Computed values

When intermetallic Rh5Ni in P4/mmm is calculated with r²SCAN+rVV10, the cell volume V (Z = 1) is 78.44 Å³.
We ran PET-MAD-S 1.6 (machine-learned potential) on intermetallic Ta4Mo3 in I4/mmm and found that its cell volume V (14 atoms) is 238.2 Å³ and its volume per atom is 17.01 Å³.
We ran SevenNet-0 (machine-learned potential) on Sr5Ag in P4/mmm and found that its cell volume V (Z = 1) is 276.9 Å³.
When Pt2PdSe6 (platinum palladium selenide) in P-31m is calculated with rev-vdW-DF2, the cell volume V is 183.1 Å³ and the number of formula units Z is 1.
When MnFe3Co2Ni4 in Pmm2 is calculated with SevenNet-0 (machine-learned potential), the cell volume V (10 atoms) is 108.7 Å³.
When Bi1 Ge1 S4 Sb1 in I-4m2 is calculated with RPBE, the cell volume V (Z = 2) is 359.0 Å³ and the volume per atom is 25.65 Å³.
We ran r²SCAN on Fe1 Gd1 O6 Pb1 Ti1 in P21 and found that its cell volume V (Z = 2) is 238.8 Å³ and its volume per atom is 11.94 Å³.
When Na2SrPbS4 (sodium strontium lead sulfide) in I-42m is calculated with PET-MAD-S 1.6 (machine-learned potential), the cell volume V is 418.2 Å³ and the number of atoms in the cell is 16.
We ran r²SCAN+rVV10 on Li3P11 (lithium phosphide) in R3 and found that its cell volume V (hexagonal axes) is 985.7 Å³ and its number of atoms in the cell is 42.
We ran r²SCAN+D3(BJ)-ATM on Zr4CN3 in P-3m1 and found that its cell volume V is 97.91 Å³ and its number of formula units Z is 1.
We ran LDA on intermetallic ScAgCuIn in F-43m and found that its cell volume V (16 atoms) is 266.9 Å³.
We ran r²SCAN on Cr2 Ge1 Mn1 N1 in I4/mcm and found that its cell volume V is 239.4 Å³ and its number of atoms in the cell is 20.
When Cd3Hg2Te5 (cadmium mercury telluride) in R3m is calculated with Stillinger-Weber (force field), the cell volume V (hexagonal axes) is 1016 Å³, the number of atoms in the cell is 30 and the volume per atom is 33.87 Å³.
We ran MACE-MPA-0 (machine-learned potential) on KAuO2 in P-3m1 and found that its cell volume V is 62.90 Å³, its number of formula units Z is 1 and its volume per atom is 15.73 Å³.
When intermetallic PdBe5 in F-43m is calculated with r²SCAN+rVV10, the cell volume V (24 atoms) is 212.4 Å³.
We ran r²SCAN on La4Cr3Ru3O18 (lanthanum chromium ruthenium oxide) in P-3 and found that its cell volume V (Z = 1) is 342.2 Å³.
We ran PET-OMAD-S+D3(BJ) (machine-learned potential) on Hf1 S5 Se1 Sn2 in Cm and found that its cell volume V (Z = 2) is 386.1 Å³.
When cubic CsSnBr3 is calculated with PBE, the cell volume V (Z = 1) is 206.4 Å³.
We ran r²SCAN on Ba1 Ca2 Mg1 O8 Si2 in P-3 and found that its cell volume V is 173.3 Å³ and its number of atoms in the cell is 14.
We ran PBE on Sr2ZrSnO6 (strontium zirconium tin oxide) in Fm-3m and found that its cell volume V is 574.1 Å³, its number of formula units Z is 4 and its volume per atom is 14.35 Å³.
We ran MACE-MPA-0 (machine-learned potential) on KTiSn2O6 in Amm2 and found that its cell volume V is 400.9 Å³, its number of formula units Z is 2 and its volume per atom is 20.04 Å³.
When C1 Si7 in Pm is calculated with GFN1-xTB (tight binding), the cell volume V (16 atoms) is 300.3 Å³.
When Ba3In2O6 (barium indium oxide) in I4/mmm is calculated with r²SCAN, the cell volume V is 382.5 Å³ and the number of atoms in the cell is 22.
We ran PBEsol on Zr4CdGa in I422 and found that its cell volume V (12 atoms) is 248.3 Å³ and its volume per atom is 20.69 Å³.
We ran r²SCAN+rVV10 on CdIn3As3Te in R3m and found that its cell volume V (hexagonal axes) is 713.5 Å³ and its number of formula units Z is 3.
When Al3 As6 B1 Ga1 In1 in Cm is calculated with HSE06, the cell volume V is 530.5 Å³ and the number of formula units Z is 2.
We ran PET-OMat-S (machine-learned potential) on NbSi (niobium silicide) in Cmmm and found that its cell volume V is 64.08 Å³ and its number of formula units Z is 2.
When UNpF9 (uranium neptunium fluoride) in P422 is calculated with r²SCAN, the cell volume V (11 atoms) is 132.6 Å³.
When LuPtGe (lutetium platinum germanide) in Pnma is calculated with r²SCAN, the cell volume V (12 atoms) is 222.0 Å³.
We ran r²SCAN on AgAl3 in C2/c and found that its cell volume V is 261.8 Å³, its number of formula units Z is 4 and its volume per atom is 16.36 Å³.
When intermetallic Ir2Rh3Pt2 in C2/m is calculated with PBEsol, the cell volume V (Z = 2) is 197.0 Å³.
When intermetallic InAl in Cmmm is calculated with PBE, the cell volume V is 88.91 Å³ and the number of atoms in the cell is 4.